Simulation summary

Within PBE+D3(BJ), bromargyrite (silver bromide) is found to have a volume of the conventional unit cell of 188.9 Å³ and a number of formula units Z of 4. Ba3Ni4P4H2 (I4/mmm, no. 139) was studied in r²SCAN, where its cell volume (Z = 2) equals 490.1 Å³. MgHg2Se3 (Cm, no. 8) was studied in HSE, where its cell volume V equals 340.5 Å³ and its number of atoms in the cell equals 12. Y3AgAl3 (C2/m, no. 12) was studied in r²SCAN, where its unit cell volume equals 664.7 Å³ and its number of atoms in the cell equals 28. Within HSE, Cd6Ni (R-3, no. 148) is found to have a volume of the conventional unit cell (hexagonal axes, Z = 3) of 407.2 Å³. NbMo (R-3m) was studied in LDA, where its cell volume V (hexagonal axes) equals 383.3 Å³, its number of atoms in the cell equals 24 and its volume per atom equals 15.97 Å³. AuBr (P42/ncm) was studied in r2SCAN+D3(BJ), where its cell volume (Z = 4) equals 219.9 Å³. Within rev-vdW-DF2, AuIBr2Cl2 (P-1, no. 2) is found to have a cell volume V (6 atoms) of 180.8 Å³. Within MACE-MPA-0 (machine-learned potential), chromium niobate (I-4m2, no. 119) is found to have a cell volume of 150.7 Å³ and a number of formula units Z of 2. Within MACE-MPA-0 (machine-learned potential), RuNb3C2N2 (P3m1, no. 156) is found to have a cell volume (8 atoms) of 88.46 Å³ and a volume per atom of 11.06 Å³. Bi4AsO4I (C2/m, no. 12) was studied in GGA-PBEsol, where its cell volume V (20 atoms) equals 390.7 Å³. FeIrNi2 (Fm-3m, no. 225) was studied in MACE-MPA-0 (machine-learned potential), where its unit-cell volume (Z = 4) equals 199.4 Å³. Within LDA, AlN (P42/mnm) is found to have a cell volume (8 atoms) of 85.04 Å³. Mg4SeSTe2 (Aem2) was studied in WC, where its conventional cell volume equals 928.6 Å³ and its number of formula units Z equals 4. AgMgGe22O46 (P2/m, no. 10) was studied in r2SCANh, where its volume of the unit cell equals 670.6 Å³ and its number of formula units Z equals 1. Within r²SCAN, ScIrSn (F-43m, no. 216) is found to have a cell volume of 255.6 Å³ and a number of atoms in the cell of 12.